Calculated properties

Q: What does PET-MAD-S 1.6 (machine-learned potential) give for orthorhombic SnTi$_2$Hf [Pmmm, #47]?
A: The unit-cell volume is 77.79 Å³ and the number of atoms in the cell is 4.

Q: What does rev-vdW-DF2 give for hexagonal ordered W$_{0.5}$Mo$_{0.5}$Se$_2$ [P-6m2, #187]?
A: The unit-cell volume is 123.4 Å³ and the number of atoms in the cell is 6.

Q: What does PBEsol give for hexagonal GaZnHf$_4$N$_2$ [P-6m2, #187]?
A: The unit-cell volume is 121.0 Å³ and the number of formula units Z is 1.

Task: estimate the r2SCAN result for Mg3BAsO3 [P63/mmc].
Answer: unit-cell volume 216.1 Å³ and number of atoms in the cell 16

Task: estimate the r²SCAN+rVV10 result for ZnBeTe2 [P-4m2].
Answer: unit-cell volume (Z = 1) 100.7 Å³

Q: What does SevenNet-l3i5 (machine-learned potential) give for ZrAgF6 [Fm-3m]?
A: The unit-cell volume (Z = 4) is 620.5 Å³.

Task: estimate the LDA result for MgSiSb2 [Pna21].
Answer: unit-cell volume (16 atoms) 473.0 Å³ and volume per atom 29.56 Å³

Task: estimate the r2SCAN result for hexagonal Al$_3$MnSc$_3$Si$_2$ [P-62m, #189] (remark: not the ground state).
Answer: unit-cell volume (Z = 1) 152.6 Å³

Q: What does TM give for tetragonal Mg$_2$SSe [P-4m2, #115]?
A: The unit-cell volume is 97.95 Å³ and the number of formula units Z is 1.

Task: estimate the PBE result for orthorhombic Zn$_5$S$_4$Se [Imm2, #44].
Answer: unit-cell volume 424.0 Å³ and number of formula units Z 2

Q: What does PBEsol give for tetragonal RuTa [P4/mmm, #123]?
A: The unit-cell volume (Z = 1) is 30.92 Å³.

Task: estimate the PBEsol result for Mg2NbN3 [C2/m].
Answer: unit-cell volume (Z = 4) 247.7 Å³

Q: What does rev-vdW-DF2 give for hexagonal MoSTe [P6$_3$mc, #186]?
A: The unit-cell volume (Z = 2) is 126.7 Å³.

Q: What does r²SCAN+rVV10 give for Ho4AlS2 [Cmcm]?
A: The unit-cell volume is 661.1 Å³, the number of atoms in the cell is 28 and the volume per atom is 23.61 Å³.

Task: estimate the PET-OMat-S (machine-learned potential) result for rhombohedral AlZnSr$_2$ [R3m, #160].
Answer: unit-cell volume (hexagonal axes) 431.0 Å³, number of formula units Z 3 and volume per atom 35.92 Å³

Q: What does r²SCAN+D3(BJ)-ATM give for triclinic W$_2$NbTaBC [P1, #1]?
A: The unit-cell volume (12 atoms) is 159.9 Å³.